DFT results

Q: What does r2SCAN+rVV10 with HSE06 band edges give for the Pna2₁ MgSiN₂(010)/I4̄2d CuInSe₂(101) heterojunction?
A: The valence band offset (film relative to the substrate) is -1.41 eV and the conduction band offset (film relative to the substrate) is 3.44 eV.

Task: estimate the r2SCAN+rVV10 with HSE06 band edges result for the Aea2 Si₂CN₄(100)/Fm3̄m Rb₂TeCl₆(100) heterojunction.
Answer: valence band offset (film relative to the substrate) 0.74 eV and conduction band offset (film relative to the substrate) 3.43 eV

Task: estimate the r2SCAN+rVV10 with HSE06 band edges result for the P6₃/mmc GaS(0001)/P2₁/m V₂O₅(001) heterojunction.
Answer: valence band offset (film relative to the substrate) 2.33 eV and conduction band offset (film relative to the substrate) 1.78 eV

Task: estimate the r2SCAN+rVV10 with HSE06 band edges result for the R3̄c LaAlO₃(101̄4)/Fm3̄m CeO₂(110) heterojunction.
Answer: valence band offset (film relative to the substrate) 0.145 eV and conduction band offset (film relative to the substrate) 1.91 eV

Q: What does r2SCAN+rVV10 with HSE06 band edges give for the R3̄m Ba₃As₂O₈(011̄2)/P4₂/mnm SnO₂(100) heterojunction?
A: The valence band offset (film relative to the substrate) is 0.0860 eV and the conduction band offset (film relative to the substrate) is 3.50 eV.

Task: estimate the r2SCAN+rVV10 with dielectric-dependent hybrid r2SCAN band edges result for the F4̄3m GaP(110)/I4̄2d CuGaS₂(110) heterojunction.
Answer: valence band offset (film relative to the substrate) 0.18 eV

Task: estimate the r2SCAN+rVV10 with HSE06 band edges result for the Cm ScAl₃N₄(010) [wurtzite (11-20)]/Fddd Ag₂SO₄(001) heterojunction.
Answer: valence band offset (film relative to the substrate) 0.47 eV and conduction band offset (film relative to the substrate) 2.35 eV

Q: What does r2SCAN+rVV10 with HSE06 band edges give for the Fm3̄m NaF(100)/P2₁3 FeSi(100) heterojunction?
A: The valence band offset (film relative to the substrate) is -5.19 eV and the conduction band offset (film relative to the substrate) is 2.19 eV.

Task: estimate the r2SCAN+rVV10 with HSE06 band edges result for the Fm3̄m PbTe(100)/P6₃mc CdSe(112̄0) heterojunction.
Answer: valence band offset (film relative to the substrate) 0.989 eV

Task: estimate the r2SCAN+rVV10 with HSE06 band edges result for Pnma LaScO3(100) on P-4m2 HgCdTe2(100) [zincblende (110)].
Answer: valence band offset (film relative to the substrate) -2.42 eV and conduction band offset (film relative to the substrate) 2.98 eV

Q: What does r2SCAN+rVV10 with HSE06 band edges give for the I4/mmm Ca₄As₂O(001)/P4/nmm BaHCl(001) heterojunction?
A: The valence band offset (film relative to the substrate) is 2.08 eV and the conduction band offset (film relative to the substrate) is -0.50 eV.

Q: What does r2SCAN+rVV10 with HSE06 band edges give for the P3̄m1 Cs₂PtC₂(101̄0)/Cc Cu₂SiSe₃(010) heterojunction?
A: The valence band offset (film relative to the substrate) is 1.28 eV and the conduction band offset (film relative to the substrate) is 1.38 eV.

Q: What does r2SCAN+rVV10 with HSE06 band edges give for Pca21 ZrO2(100) on P213 RuGe(100)?
A: The valence band offset (film relative to the substrate) is -3.77 eV and the conduction band offset (film relative to the substrate) is 1.19 eV.

Q: What does r2SCAN+rVV10 with HSE06 band edges give for the Fm3̄m NaBr(110)/I4̄2d AgGaSe₂(101) heterojunction?
A: The valence band offset (film relative to the substrate) is -1.79 eV and the conduction band offset (film relative to the substrate) is 2.16 eV.

Task: estimate the r2SCAN+rVV10 with HSE06 band edges result for the R3̄m RbTbSe₂(0001)/Cmcm MgTi₂O₅(001) heterojunction (remark: 4f levels left out).
Answer: valence band offset (film relative to the substrate) 2.70 eV and conduction band offset (film relative to the substrate) 0.785 eV

Task: estimate the r2SCAN+rVV10 with HSE06 band edges result for the I4/mmm Ca₂ZnN₂(001)/Fm3̄m YN(100) heterojunction.
Answer: valence band offset (film relative to the substrate) -0.0311 eV and conduction band offset (film relative to the substrate) 0.503 eV

Task: estimate the r2SCAN+rVV10 with HSE06 band edges result for the I4₁/amd NbBO₄(110)/P4/nmm BaHBr(101) heterojunction.
Answer: valence band offset (film relative to the substrate) -2.72 eV and conduction band offset (film relative to the substrate) -2.49 eV

When the interface of InP with CdS is measured, the valence band offset is 0.77 eV (InP's edge is the higher, (110) face, crystalline CdS on InP(110), photoemission).
Q: What does r2SCAN+rVV10 give for the F4̄3m InP(110)/F4̄3m CdS(110) heterojunction?
A: The valence band offset (film relative to the substrate) is 0.76 eV.

Q: What does r2SCAN+rVV10 with HSE06 band edges give for the Fd3̄m Si(100)/P3̄1m CaSb₂O₆(101̄2) heterojunction?
A: The valence band offset (film relative to the substrate) is 4.35 eV and the conduction band offset (film relative to the substrate) is 0.67 eV.

Q: What does r2SCAN+rVV10 with HSE06 band edges give for the P4̄m2 Ga₂AsP(112) [zincblende (110)]/F4̄3m AlSb(110) heterojunction?
A: The valence band offset (film relative to the substrate) is -0.198 eV and the conduction band offset (film relative to the substrate) is 0.00796 eV.

Task: estimate the r2SCAN+rVV10 with HSE06 band edges result for the P2/c ZnWO₄(110)/I4/mmm SrO₂(001) heterojunction.
Answer: valence band offset (film relative to the substrate) -1.73 eV and conduction band offset (film relative to the substrate) -2.09 eV

Task: estimate the r2SCAN+rVV10 result for the F4̄3m ZnS(110)/F4̄3m SiGe(110) heterojunction, coincidence cell 2 (remark: this method missed its lab check).
Answer: valence band offset (film relative to the substrate) -1.85 eV

Q: What does r2SCAN+rVV10 with HSE06 band edges give for the F4̄3m AlSb(111)A/F4̄3m InP(111)B heterojunction, coincidence cell 4 (remark: not checked against measurements)?
A: The valence band offset (film relative to the substrate) is 0.76 eV and the conduction band offset (film relative to the substrate) is 0.93 eV.

Task: estimate the r2SCAN+rVV10 with HSE06 band edges result for P2/c GdTaO4(010) on I4/mcm KN3(101) (remark: 4f levels left out).
Answer: valence band offset (film relative to the substrate) -1.13 eV and conduction band offset (film relative to the substrate) -1.05 eV

Q: What does r2SCAN+rVV10 with HSE06 band edges give for the Pmc2₁ AlInN₂(010) [wurtzite (10-10)]/R3̄c Cr₂O₃(011̄2) heterojunction?
A: The valence band offset (film relative to the substrate) is 0.251 eV and the conduction band offset (film relative to the substrate) is -1.78 eV.

Q: What does r2SCAN+rVV10 with HSE06 band edges give for Fm-3m PbSe(100) on P63/mmc LiO(10-12)?
A: The valence band offset (film relative to the substrate) is 2.13 eV.

Q: What does r2SCAN+rVV10 with HSE06 band edges give for the F4̄3m InAs(110)/P4̄m2 InGaSb₂(100) [zincblende (110)] heterojunction, coincidence cell 3 (remark: this method missed its lab check)?
A: The valence band offset (film relative to the substrate) is -0.66 eV and the conduction band offset (film relative to the substrate) is -0.48 eV.

Q: What does r2SCAN+rVV10 with HSE06 band edges give for the Fm3̄m SrF₂(110)/C2/m Ga₂O₃(100) heterojunction?
A: The valence band offset (film relative to the substrate) is -2.08 eV and the conduction band offset (film relative to the substrate) is 2.82 eV.

Task: estimate the r2SCAN+rVV10 with HSE06 band edges result for the Fd3̄m CoAl₂O₄(100)/Fd3̄m Ge(100) heterojunction.
Answer: valence band offset (film relative to the substrate) -2.11 eV and conduction band offset (film relative to the substrate) 2.31 eV

Task: estimate the r2SCAN+rVV10 with HSE06 band edges result for the F4̄3m CdS(110)/R3̄ Ba₂BiSbO₆(112̄0) heterojunction.
Answer: valence band offset (film relative to the substrate) 0.0677 eV and conduction band offset (film relative to the substrate) -0.524 eV

Task: estimate the r2SCAN+rVV10 with HSE06 band edges result for I4/mmm Ba4Sb2O(101) on P3221 SiO2(10-10).
Answer: valence band offset (film relative to the substrate) 4.83 eV and conduction band offset (film relative to the substrate) -2.07 eV

Q: What does r2SCAN+rVV10 with HSE06 band edges give for the R3̄ CaSnF₆(011̄2)/Pca2₁ ZrO₂(210) heterojunction?
A: The valence band offset (film relative to the substrate) is -3.36 eV and the conduction band offset (film relative to the substrate) is -0.892 eV.